Computed values

formula	symmetry	case	method	remark	result
hexagonal indium gallium sulfide (InGaS3)	P6_1, #169	-	DFT-r2SCAN	without LO-TO splitting	top optical phonon 377 cm-1
triclinic IS4U	P-1, #2	-	r²SCAN+rVV10	-	theoretical band gap with spin-orbit coupling 0.00 eV
tetragonal praseodymium cobalt silicide (PrCo9Si4)	I4/mcm, #140	-	DFT-r2SCAN	-	mean Bader basin volume (Pr) 17.9 Å³; mean Bader basin volume (Co) 11.6 Å³; mean Bader basin volume (Si) 12.4 Å³
SrAu2InAl	P4/nmm	-	DFT-r2SCAN	-	energy of formation -0.69 eV/atom
hexagonal Al3AuCuNiZr3	P-6, #174	-	DFT-r2SCAN	-	field gradient Vzz (Al) 0.92 ×10²¹ V/m²; field gradient's asymmetry (Al) 0.12; quadrupole coupling size (Al) 3.28 MHz; highest NQR line (Al) 0.981 MHz
Ni5GeB2	I4/mcm	-	DFT-r2SCAN	-	colour CIELAB (L*) 79; colour CIELAB (a*) 0.00; colour CIELAB (b*) 12; colour CIELAB (C*) 12
triclinic gadolinium vanadium oxide (Gd2V2O7)	P-1, #2	-	r²SCAN+U	-	density 6.14 g/cm³
tetragonal tantalum chromium manganese silicide (TaCrMnSi6)	I4mm, #107	-	DFT-r2SCAN	-	shear modulus 153 GPa; Young's modulus 361 GPa
amorphous titanium yttrium oxide (Ti0.64Y0.36O1.82)	-	-	r²SCAN+rVV10	a learned potential made the glass	Cahill-Pohl minimum thermal conductivity at 300 K 1.2 W/(m K); Cahill-Pohl minimum thermal conductivity at high temperature 1.4 W/(m K); longitudinal speed of sound 6.44 km/s; transverse speed of sound 3.33 km/s
monoclinic copper magnesium oxide (CuMg4O5)	C2/m, #12	at 300 kelvin	DFT-r2SCAN	-	lattice thermal conductivity (a) 15 W/(m K); lattice thermal conductivity (b) 18 W/(m K); lattice thermal conductivity (c) 19 W/(m K)
sodalite-type tetracalcium trialuminate	-	O-site N, 24g (0.14, 0.14, 0.41)	r²SCAN with HSE06 band edges	-	zero phonon line (hole capture at charge -1) 3.43 eV; relaxation energy (hole capture at charge -1) 1.35 eV; mean phonon energy (hole capture at charge -1) 64 meV; lower bound on the Huang Rhys factor (hole capture at charge -1) 21.2; classical barrier to nonradiative capture (hole capture at charge -1) 0.80 eV; emission peak if radiative (hole capture at charge -1) 2.08 eV
orthorhombic PS4Sr6	Cmcm, #63	-	DFT-HSE06	-	theoretical least direct gap 0.31 eV
tetragonal intermetallic Fe2Ni5Zn	I4/mmm, #139	-	DFT-r2SCAN	-	volume 11.1 Å³/atom
Mg3HgO4	Pmn21	at 300 K	DFT-r2SCAN	-	lattice thermal conductivity within one 100 nm grain (a) 6.3 W/(m K); lattice thermal conductivity within one 100 nm grain (b) 4.7 W/(m K); lattice thermal conductivity within one 100 nm grain (c) 8.1 W/(m K)
triclinic C2H6N10S2	P-1, #2	under 6 GPa pressure	rVV10	-	lowest optical phonon at the zone centre (negative if imaginary) 129.6 cm⁻¹
tetragonal intermetallic MnFe2PdNi2	P4mm, #99	-	DFT-PBEsol	-	net moment 1.77 μB/atom
cubic AsHf4Rh4Sb3	P-43m, #215	-	SevenNet-l3i5 (machine-learned potential)	-	energy of formation -0.92 eV/atom
triclinic CuSeO4 (copper selenate)	P-1, #2	-	DFT-r2SCAN	-	elastic constant (C45) 6.9 GPa; elastic constant (C46) -10.6 GPa; elastic constant (C56) -12.2 GPa
monoclinic KPrS4Si	P2_1, #4	-	DFT-HSE06	-	electronic permittivity 4.27; refractive index 2.07; birefringence 0.239; reflectance below the gap 0.121; electronic polarisability 22.0 Å³ per formula unit
AgCrSe2	R-3m	-	r²SCAN with spin–orbit coupling	-	orbital moments (spins along a, Se) 0.002 μB
orthorhombic SrNbO2N (strontium niobium oxynitride)	Ima2, #46	electrons as charge carriers	HSE06 with spin–orbit coupling	-	Seebeck coefficient at 300 K (doping 1e+18 per cm³) -424 μV/K; Seebeck coefficient at 300 K (doping 1e+19 per cm³) -232 μV/K; Seebeck coefficient at 300 K (doping 1e+20 per cm³) -84 μV/K; Seebeck coefficient at 300 K (doping 1e+21 per cm³) -49 μV/K
Ba3In2NpO9	P-3m1	-	r²SCAN+U	-	nearest neighbours (Np–O) 2.06 Å; nearest neighbours (In–O) 2.10 Å; nearest neighbours (Ba–O) 2.84 Å
cubic IrP3 (110)/cubic Li2S (110) interface	-	-	r²SCAN+rVV10	-	work of separation 1.10 J/m²; shortest distance across 2.46 Å; interface dipole 1.05 eV
tetragonal Pt2Si (diplatinum silicide)	I4/mmm, #139	-	rev-vdW-DF2	-	density of states within about 0.4 eV of the Fermi level 0.274 states/eV per atom
cubic silver tantalum telluride (Ag3TaTe4)	P-43m, #215	electrons as charge carriers	HSE06 with spin–orbit coupling	-	Seebeck coefficient at 900 K (doping 1e+18 per cm³) -735 μV/K; Seebeck coefficient at 900 K (doping 1e+19 per cm³) -537 μV/K; Seebeck coefficient at 900 K (doping 1e+20 per cm³) -339 μV/K; Seebeck coefficient at 900 K (doping 1e+21 per cm³) -144 μV/K
Mn2FeNbO6	R3	-	r²SCAN+U shifted to the HSE06 gap	-	onset of direct absorption at 1 per μm 2.80 eV; theoretical onset above band gap 0.04 eV; onset of direct absorption at 10 per μm 2.81 eV; direct absorption at 589 nm 0.00 per μm; efficiency of an ideal solar cell 0.5 μm thick by direct absorption 7.0 %
tetragonal GePt4Si	P4/mmm, #123	-	DFT-r2SCAN	-	permittivity at 633 nm (ε1) -6.2; permittivity at 633 nm (ε2) 17
monoclinic titanium technetium oxide (TiTcO4)	P2_1/c, #14	-	DFT-HSE06	-	theoretical least direct gap 1.75 eV
tetragonal yttrium aluminum oxide (Y4Al2O)	I4/mmm, #139	-	DFT-r2SCAN	-	elastic constant (C11) 153 GPa; elastic constant (C12) 43.5 GPa; elastic constant (C13) 33.4 GPa; elastic constant (C33) 118 GPa; elastic constant (C44) 27.1 GPa; elastic constant (C66) 60.5 GPa
tetragonal niobium sulfide (Nb5S2)	I4/mmm, #139	-	r²SCAN+rVV10	-	reflectance (450 nm) 51 %; reflectance (550 nm) 57 %; reflectance (633 nm) 58 %; reflectance (650 nm) 59 %
rhombohedral strontium indium rhodium oxide (Sr3InRhO6)	R-3c, #167	holes	HSE06 with spin–orbit coupling	-	Seebeck coefficient at 300 K (doping 1e+18 per cm³) 735 μV/K; Seebeck coefficient at 300 K (doping 1e+19 per cm³) 536 μV/K; Seebeck coefficient at 300 K (doping 1e+20 per cm³) 339 μV/K; Seebeck coefficient at 300 K (doping 1e+21 per cm³) 147 μV/K
tetragonal intermetallic Zr4PdZn3	P4/mmm, #123	-	DFT-r2SCAN	-	mean Bader basin volume (Zr) 16.3 Å³; mean Bader basin volume (Pd) 22.7 Å³; mean Bader basin volume (Zn) 19.7 Å³